Crystal & Symmetry & Method & Remark & Total magnetic moment [μB/formula unit] \\
\hline
YPu$_{3}$N$_{4}$ & Cmmm, No. 65 & DFT-r2SCAN & - & 14.71 \\
Ti12Ta8PdPt2Au9C16 & P-3m1 & DFT-r2SCAN & - & 0.00 \\
Ag$_{2}$Te & P2$_{1}$/m, No. 11 & DFT-PBE & - & 0.00 \\
LiGeSbTe$_{3}$ & P3$_{1}$, No. 144 & r2SCAN+rVV10 & - & 0.00 \\
SbNiO$_{3}$ & Pnma, No. 62 & DFT-HSE06 & not the ground state & 1.68 \\
Sr$_{5}$Bi$_{2}$O$_{2}$ & Pbam, No. 55 & DFT-r2SCAN & - & 0.00 \\
TiIn$_{3}$O$_{6}$ & R3, No. 146 & HSE03 & another spin order may be lower & 0.52 \\
CuMnO$_{2}$F$_{2}$ & Cmmm, No. 65 & r2SCAN+rVV10 & other calculations of this phase find no net moment & 4.00 \\